Simulation summary

Q: What does r²SCAN give for F4 Pd1 (space group Fdd2) (at 600 K)?
A: The median free path (heat carriers) is 7.6 nm, the median speed (heat carriers) is 2.2 km/s and the median lifetime (heat carriers) is 3.2 ps.

Q: What does r²SCAN give for O6 Sr1 Te1 Ti1 (space group P312) (at 300 K)?
A: The median free path (heat carriers) is 27 nm, the median speed (heat carriers) is 2.9 km/s and the median lifetime (heat carriers) is 9.5 ps.

Task: estimate the r2SCAN+U result for Ba3 Hf2 O9 V1 (space group C2/m) (at 600 K).
Answer: median free path (heat carriers) 8.2 nm, median speed (heat carriers) 2.5 km/s and median lifetime (heat carriers) 3.4 ps

Q: What does r²SCAN give for Ba1 N2 Si1 (space group Cmce) (at 600 K)?
A: The median free path (heat carriers) is 8.4 nm, the median speed (heat carriers) is 2.8 km/s and the median lifetime (heat carriers) is 4.0 ps.

Task: estimate the r2SCAN+rVV10 result for Ag1 Ga4 In1 Te8 (space group C2) (at 600 K).
Answer: median free path (heat carriers) 43 nm, median speed (heat carriers) 1.6 km/s and median lifetime (heat carriers) 20 ps

Task: estimate the r2SCAN+rVV10 result for Ge1 Mg2 Se4 (space group I-42m) (at 600 K).
Answer: median free path (heat carriers) 16 nm, median speed (heat carriers) 1.8 km/s and median lifetime (heat carriers) 8.3 ps

Q: What does r2SCAN+rVV10 give for KGdTe4 (space group P4/nbm) (at 600 K)?
A: The median free path (heat carriers) is 9.5 nm, the median speed (heat carriers) is 1.7 km/s and the median lifetime (heat carriers) is 4.6 ps.

Task: estimate the r²SCAN result for Ba2MgSi2O7 (space group C2/c) (at 600 K).
Answer: median free path (heat carriers) 11 nm, median speed (heat carriers) 2.7 km/s and median lifetime (heat carriers) 4.3 ps

Task: estimate the r2SCAN+rVV10 result for BaIn2Te4 (space group Cccm) (at 300 K).
Answer: median free path (heat carriers) 30 nm, median speed (heat carriers) 1.4 km/s and median lifetime (heat carriers) 20 ps

Q: What does r2SCAN+U+rVV10 give for CsCrCl3 (space group C2/c) (at 300 K)?
A: The median free path (heat carriers) is 6.3 nm, the median speed (heat carriers) is 1.8 km/s and the median lifetime (heat carriers) is 3.6 ps.

Q: What does r²SCAN give for CsCl-type IrAl (at 300 K)?
A: The median free path (heat carriers) is 86 nm, the median speed (heat carriers) is 1.9 km/s and the median lifetime (heat carriers) is 29 ps.

Q: What does r²SCAN give for CeHo3S6 (space group P21/m) (at 300 K)?
A: The median free path (heat carriers) is 39 nm, the median speed (heat carriers) is 2.2 km/s and the median lifetime (heat carriers) is 18 ps.